DFT results

Task: estimate the HSE06 + SOC result for mobile electrons in C6H6AgClN4O4 [#2].
Answer: Seebeck coefficient α for a doping density of 1e+18/cm³ at 900 K -754 μV K⁻¹, Seebeck coefficient α for a doping density of 1e+19/cm³ at 900 K -556 μV K⁻¹, Seebeck coefficient α for a doping density of 1e+20/cm³ at 900 K -357 μV K⁻¹ and Seebeck coefficient α for a doping density of 1e+21/cm³ at 900 K -154 μV K⁻¹

Task: estimate the r2SCAN + SOC result for perovskite SrHfS3.
Answer: Seebeck coefficient S (undoped, DOS scattering, 900 K) -427 μV K⁻¹

Task: estimate the r2SCAN shifted to the HSE06 gap result for MgZnS2 [#122].
Answer: refractive index for 589 nm light polarised normal to the c axis 2.19 and refractive index at 589 nm for light polarized along c 2.20

Task: estimate the r2SCAN+rVV10 result for HfS3(001)/tetragonal ZrO2(100).
Answer: work of interfacial separation 0.593 J/m², minimum distance across the interface d_min 2.93 angstrom and interfacial dipole energy -0.707 eV

Task: estimate the r²SCAN result for MgZnSeS [P3m1].
Answer: average phonon frequency of the Mg atoms 256 1/cm, average phonon frequency of the Zn atoms 144 1/cm, average phonon frequency of the Se atoms 152 1/cm and average phonon frequency of the S atoms 248 1/cm

Task: estimate the r²SCAN result for Y4MgIn3 [#139].
Answer: yttrium 4d occupation number per atom 2.2, occupied Y 4d band center relative to the Fermi level -1.70 eV, indium 5s occupation number per atom 1.2, occupied In 5s band center relative to the Fermi level -5.86 eV, indium 5p occupation number per atom 2.4 and occupied In 5p band center relative to the Fermi level -2.05 eV

Task: estimate the HSE06 result for the (20-3) PtSi3P2 surface [#1] (outermost layer PtSi2P, subsurface SiP, from the bulk band edges).
Answer: surface electron affinity (EA) 4.28 eV

Q: What does HSE06+D3 give for C4H6N2Se3 [#14] (remark: doubtful: two programs disagree under rVV10)?
A: The CBM effective mass is 2.97 m₀.

Task: estimate the r²SCAN result for B2 NiMn [#221] (uniaxial [111] strain of +4.5%).
Answer: net spin moment 2.42 μ_B/atom

Q: What does r²SCAN give for BaAg2AlS4 [#23]?
A: The bulk modulus K is 53 GPa.

Task: estimate the r2SCAN+rVV10 result for ZnSnP2(101)/RuAs2(001).
Answer: work of interfacial separation 1.55 J/m², minimum distance across the interface d_min 2.35 angstrom and interfacial dipole energy -0.25 eV

Task: estimate the r2SCAN with HSE06 band edges result for the Si self-interstitial (Si_i) in CaSi2O5 [#2].
Answer: donor level (1+/0) above E_v 4.33 eV, donor level (1+/0) below E_c 2.61 eV, acceptor level (0/1-) above E_v 5.24 eV, acceptor level (0/1-) below E_c 1.70 eV, double acceptor level (1-/2-) above E_v 5.85 eV and double acceptor level (1-/2-) below E_c 1.09 eV